Calculated properties

With r2SCAN+rVV10, we obtain for P63/mmc Ru(10-10) on F-43m GaP(100) a shortest interatomic distance across the interface of 2.28 angstrom and a dipole potential step across the interface of -0.62 eV. With r2SCAN+rVV10, we obtain for Fm-3m Pt(111) on P42/mnm Bi2MgO6(101), fit 2 a shortest interatomic distance across the interface of 1.97 angstrom and a dipole potential step across the interface of -0.430 eV. With r2SCAN+rVV10, we obtain for the trigonal SiO2(01-11)/SnSe2(0001) interface a shortest interatomic distance across the interface of 2.03 angstrom. Calculations on P-3m1 MgBr2(0001) on Fd-3m Si(100), fit 4 with r2SCAN+rVV10 yield a shortest interatomic distance across the interface of 3.62 angstrom and a dipole potential step across the interface of -0.410 eV.